crystal, symmetry, functional, average volume per atom [A^3/atom]
RuNiSi4, "P4/mmm, No. 123", DFT (r2SCAN), 13.9